r2SCAN run on intermetallic Sc5ZrAl3 (P6_3/mcm) finished: bulk modulus B = 78 GPa
r2SCAN+rVV10 run on ordered MoS0.75Se0.25Te (P3m1) finished: bulk modulus B = 45 GPa
r2SCAN run on Sn5As4S (I4/mmm) finished: bulk modulus B = 68 GPa
r2SCAN run on titanium copper phosphide TiCu2P2 (P-3m1) finished: bulk modulus B = 139 GPa
PBEsol run on AuAsS (Pnma) finished: bulk modulus B = 69 GPa
r2SCAN run on TaMn2SiC2 (P6_3/mmc) finished: bulk modulus B = 169 GPa
r2SCAN+rVV10 run on magnesium mercury selenide MgHg2Se3 (Imm2) finished: bulk modulus B = 52 GPa
r2SCAN run on SrCuO2(O2) (P-1) finished: bulk modulus B = 61 GPa
r2SCAN run on sodium zinc scandium oxide NaZn2ScO4 (R-3m) finished: bulk modulus B = 125 GPa
r2SCAN run on actinium neptunium oxide Ac6NpO12 (R-3) finished: bulk modulus B = 115 GPa
r2SCAN run on intermetallic V5Cr4Ni (P4/mmm) finished: bulk modulus B = 145 GPa
r2SCAN run on Sc2HfZr6 (C2/m) finished: bulk modulus B = 85 GPa
r2SCAN+rVV10 run on ordered MgSn0.25Ge2.75Se6 (P312) finished: bulk modulus B = 34 GPa
r2SCAN run on Zn2TiF8 (C2/m) finished: bulk modulus B = 78 GPa
r2SCAN+rVV10 run on C12H25Cl3CuN4 (R3) finished: bulk modulus B = 21 GPa
r2SCAN run on intermetallic Mn24Al5 (I-43m) finished: bulk modulus B = 75 GPa
r2SCAN run on yttrium iron boride YFe2B2 (I4/mmm) finished: bulk modulus B = 141 GPa
r2SCAN+U run on La2MgNiO6 (R-3) finished: bulk modulus B = 168 GPa
r2SCAN run on LaY2Co2B2N3 (I4/mmm) finished: bulk modulus B = 178 GPa
r2SCAN run on copper manganese iodide Cu2MnI4 (I-42m) finished: bulk modulus B = 22 GPa
r2SCAN+U run on chromium ruthenium fluoride CrRuF6 (R-3) finished: bulk modulus B = 49 GPa
PET-OMat-S (machine-learned potential) run on strontium palladium gallium silicide SrPdGa2Si (C2) finished: bulk modulus B = 67 GPa
MACE-MPA-0 (machine-learned potential) run on Ag2Ga3 (P-3m1) finished: bulk modulus B = 58 GPa
r2SCAN run on strontium iron palladium arsenide SrFePdAs2 (I-4m2) finished: bulk modulus B = 62 GPa
r2SCAN+U run on copper thorium oxide Cu2ThO4 (I4_1/a) finished: bulk modulus B = 179 GPa
r2SCAN+rVV10 run on intermetallic MgIr2Ga2 (P-3m1) finished: bulk modulus B = 158 GPa
r2SCAN+rVV10 run on barium ruthenium iridium silicide Ba2RuIrSi2 (P-4m2) finished: bulk modulus B = 33 GPa
r2SCAN run on CsV2SbO8 (P2_1/c) finished: bulk modulus B = 26 GPa
r2SCAN run on MoSi2 (Pnma) finished: bulk modulus B = 204 GPa; vs expt.: MoSi2 (tetragonal, I4/mmm): bulk modulus 188.7 GPa (298 K, sample density 5.966 g/cm3, about 95% dense)
r2SCAN run on intermetallic Mg6RhAg (I4/mmm) finished: bulk modulus B = 56 GPa
r2SCAN run on intermetallic NaPt (P4/mmm) finished: bulk modulus B = 90 GPa
LDA run on ordered In0.2Al0.8Sb0.4As0.6 (I-4m2) finished: bulk modulus B = 63 GPa